[DFT (r2SCAN)] Zr₆CuAl₂ (space group No. 189): zirconium 4d occupation number per atom = 3.1, centre of gravity of the occupied Zr 4d states with respect to the Fermi energy = -1.38 eV, copper 3d occupation number per atom = 9.6, centre of gravity of the occupied Cu 3d states with respect to the Fermi energy = -3.92 eV, aluminum 3p occupation number per atom = 2.4, centre of gravity of the occupied Al 3p states with respect to the Fermi energy = -1.94 eV
[DFT (r2SCAN)] SrMg2Si (space group P4/nmm): Sr 4d partial density of states at the Fermi level per eV per Sr atom = 0.22, Si 3p partial density of states at the Fermi level per eV per Si atom = 0.040
[DFT (r2SCAN)] Mn₂Ni₂PdCu (space group No. 107): crystallographic density Dx = 8.596 g cm⁻³, average nearest-neighbor distance ⟨dNN⟩ = 2.523 Å, cell length a = 4.213 Å, length of lattice vector c = 17.29 Å
[r2SCAN+U] SrCoNbO₅ (space group No. 15) (remark: has imaginary modes): phonon ω_min (imaginary modes negative) = -96 cm-1, highest lattice vibrational frequency = 871 cm-1
[DFT (r2SCAN)] Ruddlesden–Popper Li₂SrNb₂O₇ (space group No. 139): formation energy from the elements = -2.92 eV per atom
[r2SCAN+rVV10 with HSE06 band edges] TaC (100) on top of BaO₂ (001) (remark: this method failed a lab check: a barrier's change between two metals on one substrate): barrier height ΦBn = 1.35 eV, barrier height ΦBp = 2.51 eV
[r2SCAN+rVV10] Tl₂AgICl₆ (space group No. 12): thallium electric field gradient (Vzz) = 14.3 ×10²¹ V/m², (Vxx − Vyy)/Vzz at the Tl site = 0.70, silver electric field gradient (Vzz) = -12.4 ×10²¹ V/m², (Vxx − Vyy)/Vzz at the Ag site = 0.16, iodine electric field gradient (Vzz) = -168 ×10²¹ V/m², (Vxx − Vyy)/Vzz at the I site = 0.07
[DFT (r2SCAN)] K₂Zn₂Si₈O₁₉ (space group No. 5): upper limit of the energy barrier to polarisation reversal = 589 meV/atom, upper limit on the intrinsic ferroelectric switching field Esw = 168 MV/cm, energy difference ΔE (non-polar reference minus polar structure) = 589 meV/atom
[DFT (r2SCAN)] Er2Pd2Pb (space group P4/mbm): erbium 5d occupation number per atom = 2.0, centre of gravity of the occupied Er 5d states with respect to the Fermi energy = -2.62 eV, palladium 4d occupation number per atom = 9.3, centre of gravity of the occupied Pd 4d states with respect to the Fermi energy = -3.49 eV, lead 6s occupation number per atom = 1.5, centre of gravity of the occupied Pb 6s states with respect to the Fermi energy = -8.96 eV
[DFT (r2SCAN)] La₃Pd₃Al (space group No. 63): mean atomic volume = 24.1 Å^3/atom
[r2SCAN+rVV10] film of Ti₂AlN (0001) on TlBiTe₂ (0001) (remark: this method failed a lab check: work of separation): work of interfacial separation = 2.41 J m-2
[DFT (r2SCAN)] Sc₂GaSn (space group No. 11): Sc 3d partial density of states at the Fermi level per eV per Sc atom = 1.02, Ga 4s partial density of states at the Fermi level per eV per Ga atom = 0.009, Ga 4p partial density of states at the Fermi level per eV per Ga atom = 0.29, Sn 5s partial density of states at the Fermi level per eV per Sn atom = 0.008, Sn 5p partial density of states at the Fermi level per eV per Sn atom = 0.22